Computed values

Within r²SCAN, V3Fe3O8 (No. 166) is found to have a net magnetisation of 7.0 μB per formula unit.
Within PBEsol, Co3SiC (No. 63) (remark: the magnetic order is undecided) is found to have a net magnetisation of 0.17 μB per formula unit.
Within r2SCAN+U, CuNa2O2 (No. 36) is found to have a net magnetisation of 0.00 μB per formula unit.
Within TASK, Ni5Pt6Co (No. 65) is found to have a net magnetisation of 9.28 μB per formula unit.
Within HSEsol, CaSrP2Se6 (No. 4) is found to have a net magnetisation of 0.00 μB per formula unit.
PdCs2As2 (No. 63) was studied in r2SCAN+rVV10, where its net magnetisation equals 0.82 μB per formula unit.
Within AM05, Co3Au3PdZn (P4mm) (remark: another spin order may be lower) is found to have a net magnetisation of 5.44 μB per formula unit.
Within r²SCAN, Ba2CaB2O6 (No. 12) is found to have a net magnetisation of 0.00 μB per formula unit.
MnTi2Te6 (No. 12) was studied in r2SCAN+rVV10, where its net magnetisation equals 3.41 μB per formula unit.
Within r2SCAN+rVV10, Pb2TlBrCl6 (No. 11) is found to have a net magnetisation of 0.00 μB per formula unit.
Ga2Co3Rh2Fe3 (No. 99) was studied in PBE (remark: another spin order may be lower), where its net magnetisation equals 14.12 μB per formula unit.
RhFe2Hf3 (No. 123) was studied in r²SCAN, where its net magnetisation equals 1.03 μB per formula unit.
Within r²SCAN, Pd3Cr (No. 221) (remark: other calculations of this phase find no net moment) is found to have a net magnetisation of 3.18 μB per formula unit.
Au3Co (No. 123) was studied in SCAN+rVV10 (remark: not the ground state), where its net magnetisation equals 2.17 μB per formula unit.
Sc3BiO6 (No. 26) was studied in r2SCAN+rVV10, where its net magnetisation equals 0.00 μB per formula unit.
PuK2F6 (No. 71) was studied in r²SCAN, where its net magnetisation equals 4.00 μB per formula unit.
Within r²SCAN, AlPt2Gd (No. 62) (remark: the magnetic order is undecided) is found to have a net magnetisation of 0.00 μB per formula unit.
Within HSE06, ZnCd4S5 (No. 160) is found to have a net magnetisation of 0.00 μB per formula unit.
Fe5CaAs3 (No. 11) was studied in r²SCAN, where its net magnetisation equals 8.78 μB per formula unit.
anti-Ruddlesden–Popper Ba4As2O was studied in r²SCAN, where its net magnetisation equals 0.00 μB per formula unit.
Ga7BiLa24O48 (No. 8) was studied in r2SCANh, where its net magnetisation equals 0.00 μB per formula unit.
Within r2SCAN+rVV10, Ag5SbS4 (No. 36) is found to have a net magnetisation of 0.00 μB per formula unit.
Within r2SCAN+U, NpPbTlCl6 (No. 163) is found to have a net magnetisation of 4.00 μB per formula unit.
Within r²SCAN, Zr6FeSn2 (P-62m) is found to have a net magnetisation of 0.00 μB per formula unit.